monoclinic SrSi7N10 (Pc), Al-on-Si substitution (Al_Si), site 2a at 0.1 0.38 0.36 by r2SCAN with HSE06 band edges (remark: further charges may be stable) → unpaired electrons (charge 0) 1, unpaired electrons (charge -1) 0.00
olivine-type Ca2SiSe4, Se monovacancy (V_Se), site 8d at 0.17 0.54 0.26 by r2SCAN+rVV10 with HSE06 band edges (remark: further charges may be stable) → unpaired electrons (charge +2) 0.00, unpaired electrons (charge +1) 1, unpaired electrons (charge 0) 0.00
zinc metagermanate ilmenite, Zn monovacancy (V_Zn) by r2SCAN with HSE06 band edges (remark: further charges may be stable) → unpaired electrons (charge +3) 1, unpaired electrons (charge +2) 2, unpaired electrons (charge -1) 1, unpaired electrons (charge -2) 0.00
MgHf2O5 (Cmcm), interstitial O by r2SCAN with HSE06 band edges → unpaired electrons (charge +2) 0.00, unpaired electrons (charge +1) 1, unpaired electrons (charge 0) 0.00, unpaired electrons (charge -1) 1, unpaired electrons (charge -2) 0.00
chalcopyrite copper aluminum ditelluride, Eu-on-Cu substitution (Eu_Cu) by r2SCAN+rVV10 with HSE06 band edges (remark: further charges may be stable) → unpaired electrons (charge +1) 7, unpaired electrons (charge 0) 8
La3ZnAlS7 (P63), Zr on La's site by r2SCAN with HSE06 band edges (remark: further charges may be stable) → unpaired electrons (charge +1) 0.00, unpaired electrons (charge 0) 1
tetragonal Cu2MgSnTe4 (I-42m), Sb-on-Sn substitution (Sb_Sn) by r2SCAN+rVV10 with HSE06 band edges → unpaired electrons (charge +1) 0.00, unpaired electrons (charge 0) 1, unpaired electrons (charge -1) 0.00
trigonal BaNbSbO6 (P-31c), Ba monovacancy (V_Ba) by r2SCAN with HSE06 band edges (remark: further charges may be stable) → unpaired electrons (charge 0) 0.00, unpaired electrons (charge -1) 1, unpaired electrons (charge -2) 0.00
orthorhombic ZrGeTe4 (Cmc21), Sb-on-Te substitution (Sb_Te), site 4a at 0 0.48 0.47 by r2SCAN+rVV10 with HSE06 band edges → unpaired electrons (charge 0) 1, unpaired electrons (charge -1) 0.00
monoclinic K3BAs2 (C2/c), As monovacancy (V_As) by r2SCAN+rVV10 with HSE06 band edges (remark: further charges may be stable) → unpaired electrons (charge +1) 0.00, unpaired electrons (charge 0) 1
hexagonal BaGa(BO3)F2 (P63/m), Si-on-Ga substitution (Si_Ga) by r2SCAN with HSE06 band edges → unpaired electrons (charge +1) 0.00, unpaired electrons (charge 0) 1, unpaired electrons (charge -1) 0.00
wurtzite ZnO (P63mc), interstitial C by r2SCAN with HSE06 band edges (remark: further charges may be stable) → unpaired electrons (charge +4) 0.00, unpaired electrons (charge +2) 0.00, unpaired electrons (charge +1) 1